DFT results

We ran GGA-PBEsol on LiYS$_{2}$ in R$\bar{3}$m, #166 and found that its lowest q = 0 optical phonon frequency ν$_{opt}$ (minus sign if imaginary) is 164.9 1/cm, its directionally averaged linear coefficient of thermal expansion (CTE) at 300 K is 20.49 ppm/K, its α$_{⊥c}$(300 K) is 16.04 ppm/K, its linear thermal expansion coefficient parallel to the c axis at 300 K is 29.41 ppm/K, its Grüneisen γ(300 K) is 1.619 and its heat capacity at 300 K under constant pressure is 94.40 J/(mol K).
When L12 TiPd$_{3}$ is calculated with GGA-PBEsol, the lowest q = 0 optical phonon frequency ν$_{opt}$ (minus sign if imaginary) is 143.4 1/cm, the directionally averaged linear coefficient of thermal expansion (CTE) at 300 K is 10.08 ppm/K, the Grüneisen γ(300 K) is 2.296, the heat capacity at 300 K under constant pressure is 97.48 J/(mol K) and the absolute entropy at 298.15 K is 132.32 J/(mol K).
We ran PET-OMAD-S (machine-learned potential) on HgMg$_{2}$S$_{3}$ in P3m1, #156 and found that its lowest q = 0 optical phonon frequency ν$_{opt}$ (minus sign if imaginary) is 34.82 1/cm, its directionally averaged linear coefficient of thermal expansion (CTE) at 300 K is 2.587 ppm/K, its Grüneisen γ(300 K) is 0.275, its heat capacity at 300 K under constant pressure is 135.30 J/(mol K) and its absolute entropy at 298.15 K is 195.00 J/(mol K).
We ran GGA-PBEsol on LaNi$_{2}$Si$_{2}$ in I4/mmm, #139 and found that its lowest q = 0 optical phonon frequency ν$_{opt}$ (minus sign if imaginary) is 93.39 1/cm, its directionally averaged linear coefficient of thermal expansion (CTE) at 300 K is 10.17 ppm/K, its Grüneisen γ(300 K) is 1.656, its heat capacity at 300 K under constant pressure is 117.95 J/(mol K) and its absolute entropy at 298.15 K is 150.65 J/(mol K).
As measured, Be (P63/mmc) has a linear thermal expansion coefficient of 12.4 10⁻⁶/K (mean up to 100 C), a linear thermal expansion coefficient of 12.4 10⁻⁶/K (in the basal plane, 300 K), a linear thermal expansion coefficient of 11 10⁻⁶/K (along c, 291 to 593 K, X-ray diffraction), a Grüneisen parameter of 1.18 (hcp) and a heat capacity of 16.4 J/(mol K) (α). We ran GGA-PBEsol on Be in P6$_{3}$/mmc, #194 and found that its lowest q = 0 optical phonon frequency ν$_{opt}$ (minus sign if imaginary) is 474.1 1/cm, its directionally averaged linear coefficient of thermal expansion (CTE) at 300 K is 10.05 ppm/K, its α$_{⊥c}$(300 K) is 11.33 ppm/K, its linear thermal expansion coefficient parallel to the c axis at 300 K is 7.499 ppm/K, its Grüneisen γ(300 K) is 1.138 and its heat capacity at 300 K under constant pressure is 15.69 J/(mol K).
When HgZnSTe in R3m, #160 is calculated with GGA-PBEsol, the lowest q = 0 optical phonon frequency ν$_{opt}$ (minus sign if imaginary) is 33.19 1/cm, the directionally averaged linear coefficient of thermal expansion (CTE) at 300 K is 7.573 ppm/K, the Grüneisen γ(300 K) is 0.838, the heat capacity at 300 K under constant pressure is 95.40 J/(mol K) and the absolute entropy at 298.15 K is 166.20 J/(mol K).
As measured, SiC (6H, P63mc) has a linear thermal expansion coefficient of 4.5 10⁻⁶/K (in the basal plane, 300 to 1350 K). As measured, SiC (phase not stated) has a linear thermal expansion coefficient of 4.68 10⁻⁶/K (along c), a Grüneisen parameter of 0.76 (high-temperature value, thermal expansion) and a heat capacity of 26.86 J/(mol K) (298 K). As measured, SiC (α, P63mc) has a linear thermal expansion coefficient of 4.5 10⁻⁶/K (298 to 1273 K, porous ceramic). We ran GGA-PBEsol on SiC in P3m1, #156 and found that its lowest q = 0 optical phonon frequency ν$_{opt}$ (minus sign if imaginary) is 174.5 1/cm, its directionally averaged linear coefficient of thermal expansion (CTE) at 300 K is 2.144 ppm/K, its α$_{⊥c}$(300 K) is 2.114 ppm/K, its linear thermal expansion coefficient parallel to the c axis at 300 K is 2.203 ppm/K, its Grüneisen γ(300 K) is 0.607 and its heat capacity at 300 K under constant pressure is 28.24 J/(mol K).
When TaMo$_{2}$ in I4/mmm, #139 is calculated with PET-OMAD-S (machine-learned potential), the lowest q = 0 optical phonon frequency ν$_{opt}$ (minus sign if imaginary) is 160.7 1/cm, the directionally averaged linear coefficient of thermal expansion (CTE) at 300 K is 5.276 ppm/K, the α$_{⊥c}$(300 K) is 5.003 ppm/K, the linear thermal expansion coefficient parallel to the c axis at 300 K is 5.821 ppm/K, the Grüneisen γ(300 K) is 1.531 and the heat capacity at 300 K under constant pressure is 70.68 J/(mol K).